First-principles data

* Ga2NiO4 (space group Imma, No. 74): r2SCAN+U shear modulus 94 GPa, Young's modulus 245 GPa
* LaIn2Sb (space group P4/mmm): r2SCAN+rVV10 shear modulus 24.5 GPa, Young's modulus 64.4 GPa, Poisson ratio 0.31, density 7.48 g/cm³, hydrostatic bulk modulus 56.8 GPa, universal anisotropy index 0.47
* LiYbW2O8 (space group P2/c): r2SCAN shear modulus 44.5 GPa, Young's modulus 116 GPa, Poisson ratio 0.31, density 7.83 g/cm³, hydrostatic bulk modulus 96.3 GPa, universal anisotropy index 1.1 [measured: density 7.89 g/cm³ (single crystal, X-ray density)]
* orthorhombic Ni3As2O8: r2SCAN+U shear modulus 76.4 GPa, Young's modulus 196 GPa, Poisson ratio 0.28, density 5.52 g/cm³, hydrostatic bulk modulus 151 GPa, universal anisotropy index 0.04 [measured: Ni3As2O8 (monoclinic, P21/c): density 5.37 g/cm³]
* Pt5ScSi (space group P4/mmm, No. 123): r2SCAN shear modulus 92.2 GPa, Young's modulus 243 GPa, Poisson ratio 0.32, density 15.9 g/cm³, hydrostatic bulk modulus 222 GPa, universal anisotropy index 0.35
* ZnY2Te (space group Cmcm, No. 63): r2SCAN+rVV10 shear modulus 34.1 GPa, Young's modulus 86.9 GPa, Poisson ratio 0.28, density 5.86 g/cm³, hydrostatic bulk modulus 64.7 GPa, universal anisotropy index 1.3
* CaCoP2O8 (space group C2/m, No. 12): r2SCAN+U shear modulus 37.3 GPa, Young's modulus 93.4 GPa, Poisson ratio 0.25, density 3.34 g/cm³, hydrostatic bulk modulus 54.8 GPa, universal anisotropy index 1.7
* MgSr3GeN4 (space group Pnna, No. 52): r2SCAN shear modulus 44.5 GPa, Young's modulus 113 GPa, Poisson ratio 0.27, density 4.68 g/cm³, hydrostatic bulk modulus 79.4 GPa, universal anisotropy index 0.57
* Ti4CN (space group Imma, No. 74): r2SCAN+rVV10 shear modulus 57 GPa, Young's modulus 153 GPa
* WNi6Sb (space group Pmm2): r2SCAN shear modulus 80.3 GPa, Young's modulus 215 GPa, Poisson ratio 0.34, density 11.4 g/cm³, hydrostatic bulk modulus 226 GPa, universal anisotropy index 0.34
* InBiBaS4 (space group Pnma, No. 62): r2SCAN+rVV10 shear modulus 27 GPa, Young's modulus 72 GPa
* BeLiAs (space group P4/nmm, No. 129): r2SCAN shear modulus 38 GPa, Young's modulus 92 GPa
* FeIr2Cu (space group R-3m): r2SCAN shear modulus 116 GPa, Young's modulus 302 GPa, Poisson ratio 0.30, density 15.8 g/cm³, hydrostatic bulk modulus 249 GPa, universal anisotropy index 0.65
* Zn2Ni3V (space group P4/mmm, No. 123): r2SCAN shear modulus 78.8 GPa, Young's modulus 207 GPa, Poisson ratio 0.31, density 8.55 g/cm³, hydrostatic bulk modulus 186 GPa, universal anisotropy index 1.3
* AuAgTi4 (space group P4/mmm, No. 123): r2SCAN shear modulus 54.3 GPa, Young's modulus 143 GPa, Poisson ratio 0.32, density 8.06 g/cm³, hydrostatic bulk modulus 133 GPa, universal anisotropy index 2.3
* manganocolumbite (Nb2MnO6): r2SCAN+U shear modulus 64 GPa, Young's modulus 169 GPa
* AuCa2P (space group Fm-3m, No. 225): r2SCAN shear modulus 33 GPa, Young's modulus 84 GPa
* CoScGe (space group Pnma, No. 62): r2SCAN shear modulus 77.1 GPa, Young's modulus 190 GPa, Poisson ratio 0.23, density 6.34 g/cm³, hydrostatic bulk modulus 116 GPa, universal anisotropy index 0.20
* Pt5YAs (space group P4/mmm, No. 123): r2SCAN shear modulus 57.4 GPa, Young's modulus 157 GPa, Poisson ratio 0.36, density 15.9 g/cm³, hydrostatic bulk modulus 192 GPa, universal anisotropy index 0.54
* Zn4RbP3 (space group P4/mmm, No. 123): r2SCAN shear modulus 25.5 GPa, Young's modulus 64.0 GPa, Poisson ratio 0.25, density 4.43 g/cm³, hydrostatic bulk modulus 41.3 GPa, universal anisotropy index 1.0
* BaNi2P2 (space group I4/mmm): r2SCAN shear modulus 41 GPa, Young's modulus 105 GPa
* PdNi3Y4 (space group Pm, No. 6): r2SCAN shear modulus 18.4 GPa, Young's modulus 51.3 GPa, Poisson ratio 0.39, density 6.41 g/cm³, hydrostatic bulk modulus 75.3 GPa, universal anisotropy index 4.2
* Sr6Te5 (space group C2/m, No. 12): r2SCAN+rVV10 shear modulus 19.8 GPa, Young's modulus 49.0 GPa, Poisson ratio 0.24, density 4.45 g/cm³, hydrostatic bulk modulus 30.9 GPa, universal anisotropy index 0.61
* CsBe4B3O9 (space group Pnma, No. 62): r2SCAN shear modulus 52.6 GPa, Young's modulus 130 GPa, Poisson ratio 0.24, density 3.17 g/cm³, hydrostatic bulk modulus 73.8 GPa, universal anisotropy index 1.5 [measured: density 3.176 g/cm³ (calculated from X-ray cell, X-ray diffraction)]